zirconium molybdenum oxide (ZrMo₂O₈) (No. 163) / r²SCAN+rVV10 / volume of the unit cell (Z = 6) 1010 Å³